First-principles data

With r²SCAN, we obtain for AcCu3F12Rb2 (R-3m, no. 166) a magnetic moment of 0.2 Bohr magnetons per atom.
With r²SCAN, we obtain for FSi6Sr10 (I-42m, no. 121) a magnetic moment of 0.0 Bohr magnetons per atom.
Calculations on Ni6Pd2Pt (C2/m, no. 12) with r²SCAN yield a magnetic moment of 0.6 Bohr magnetons per atom.
With HSE, we obtain for MoO4Y (I41/amd, no. 141) a magnetic moment of 0.2 Bohr magnetons per atom.
With GGA-PBE, we obtain for spinel ZnFe2O4 (Fd-3m) (remark: in its own antiferromagnetic order) a magnetic moment of 0.0 Bohr magnetons per atom.
Calculations on Hf2N4V (P4/nmm, no. 129) with r²SCAN yield a magnetic moment of 0.0 Bohr magnetons per atom.
Calculations on Ba2MnO6V (Fm-3m, no. 225) (under 10 GPa pressure) with r²SCAN (remark: doubtful) yield a magnetic moment of 0.2 Bohr magnetons per atom.
Calculations on VNiRuAl (F-43m) with r²SCAN yield a magnetic moment of 0.5 Bohr magnetons per atom.
With r²SCAN, we obtain for Au2MoO6Ru (P-1, no. 2) a magnetic moment of 0.0 Bohr magnetons per atom.
Calculations on Tl2FePuO8 (P-1) with r²SCAN yield a magnetic moment of 0.5 Bohr magnetons per atom.
Calculations on BeHgS2 (I-42d, no. 122) with HSE06+D3 yield a magnetic moment of 0.0 Bohr magnetons per atom.
Calculations on Co7Mn6 (R-3m, no. 166) with v2-sregTM (remark: doubtful) yield a magnetic moment of 1.8 Bohr magnetons per atom.
Calculations on AcBa2IrO6 (C2/m, no. 12) with r²SCAN yield a magnetic moment of 0.0 Bohr magnetons per atom.
Calculations on SiP2N4S (Pc) with r²SCAN+rVV10 yield a magnetic moment of 0.0 Bohr magnetons per atom.
Calculations on B2MgO5Sr (P1, no. 1) with r²SCAN yield a magnetic moment of 0.0 Bohr magnetons per atom.
With r²SCAN, we obtain for Co6La12Zn (Im-3, no. 204) a magnetic moment of 0.0 Bohr magnetons per atom.
With rMS-RPBEl, we obtain for GaRu6Sn4Zn (P6/mmm, no. 191) a magnetic moment of 0.4 Bohr magnetons per atom.
With r²SCAN, we obtain for AsCo2Ni (Cmcm, no. 63) (remark: the magnetic order is undecided) a magnetic moment of 0.8 Bohr magnetons per atom.
With r²SCAN+U, we obtain for CaLaMgO6Ta (P21, no. 4) a magnetic moment of 0.0 Bohr magnetons per atom.
Calculations on O4TiV (Pmn21, no. 31) with r²SCAN+U yield a magnetic moment of 0.2 Bohr magnetons per atom.
With r²SCAN+rVV10, we obtain for Tl2Pu2TeSe6 (C2/m) a magnetic moment of 0.9 Bohr magnetons per atom.
With r²SCAN, we obtain for AgGa2LiO4 (P-3m1, no. 164) a magnetic moment of 0.0 Bohr magnetons per atom.
Calculations on AlFeHf (Imma, no. 74) with r²SCAN yield a magnetic moment of 0.5 Bohr magnetons per atom.
With r²SCAN, we obtain for the (110) surface of Hf2PtV (P4/mmm, no. 123) (slab thickness = 6.9 Å) a magnetic moment of 0.8 Bohr magnetons per atom.
With r²SCAN, we obtain for Ag2MnPbTe4 (I-42m, no. 121) a magnetic moment of 0.5 Bohr magnetons per atom.
Calculations on InSc4Zr (Pmmm, no. 47) with r²SCAN yield a magnetic moment of 0.2 Bohr magnetons per atom.
Calculations on Ba3O9ScTi2 (P-3m1, no. 164) with rMS-RPBEl yield a magnetic moment of 0.0 Bohr magnetons per atom.
Calculations on Na2PPd (Cmcm, no. 63) with r²SCAN+rVV10 (remark: the magnetic order is undecided) yield a magnetic moment of 0.1 Bohr magnetons per atom.
With r²SCAN, we obtain for Nb2S (C2/m, no. 12) a magnetic moment of 0.0 Bohr magnetons per atom.
Calculations on Ni6Se2Si (I4mm, no. 107) with r²SCAN yield a magnetic moment of 0.0 Bohr magnetons per atom.
Calculations on KNpS3 (Pm-3m, no. 221) with r²SCAN+rVV10 yield a magnetic moment of 0.4 Bohr magnetons per atom.
Calculations on F4Fe (Cmmm, no. 65) with LC-ωPBE (remark: not the ground state) yield a magnetic moment of 0.0 Bohr magnetons per atom.